Computed values

Al4PAsSb2 in Cm, (010) surface, 4.1 Å film by r²SCAN => surface energy γ 0.59 J m-2